PBE gives FeVO4 (Cmcm) (remark: not the ground state) a net magnetic moment of 5.00 μB per formula unit.
r2SCAN+rVV10 gives Cl2 Cu3 O6 Se2 (C2/m, #12) a net magnetic moment of 0.00 μB per formula unit.
r²SCAN predicts that molybdenum oxide trifluoride (MoOF3) (Cmcm, #63) has a net magnetic moment of 0.00 μB per formula unit.
r²SCAN predicts that Sb1 Sr2 (I4/mmm, #139) has a net magnetic moment of 0.00 μB per formula unit.
rSCAN gives MnP (P63/mmc) (remark: not the ground state) a net magnetic moment of 2.91 μB per formula unit.
MS-B86bl gives dysprosium orthoaluminate perovskite (remark: other calculations of this phase find no net moment) a net magnetic moment of 5.0 μB per formula unit.
r²SCAN predicts that Al2 Ba1 O6 Si1 (R32, #155) has a net magnetic moment of 0.00 μB per formula unit.
PBEsol gives Ga5 Mn2 (P4/mbm, #127) a net magnetic moment of 4.04 μB per formula unit.
r²SCAN gives YRh3In2 (P-3m1) a net magnetic moment of 0.00 μB per formula unit.
r²SCAN gives La4Ni5Cu2 (P2/m) a net magnetic moment of 0.00 μB per formula unit.
PBEsol predicts that ilmenite-type MgMnO3 has a net magnetic moment of 0.00 μB per formula unit.
r²SCAN predicts that Co3Ni (C2/m) has a net magnetic moment of 6.21 μB per formula unit.
r²SCAN gives Fe1 Rh1 Ru1 Sn1 (F-43m, #216) a net magnetic moment of 4.7 μB per formula unit.
HSE06 gives B2 Ga2 Li2 O7 (C2/c, #15) a net magnetic moment of 0.00 μB per formula unit.
r2SCAN+rVV10 gives rubidium tin tribromide (RbSnBr3) (Pnma, #62) a net magnetic moment of 0.00 μB per formula unit.
r²SCAN gives dicobalt germanide (Co2Ge) (Pnma, #62) a net magnetic moment of 1.69 μB per formula unit.